Simulation summary

AgMgHg<sub>2</sub>F<sub>8</sub> in #2 by r2SCAN → total magnetic moment per formula unit 0.00 μB
IrNi<sub>2</sub>Cu in #47 by PBE (remark: doubtful; another spin order may be lower) → total magnetic moment per formula unit 0.51 μB
Lu<sub>3</sub>CN in #12 by HSE06 → total magnetic moment per formula unit 0.00 μB
K<sub>2</sub>AgCl<sub>4</sub> in #123 by r2SCAN+rVV10 → total magnetic moment per formula unit 0.00 μB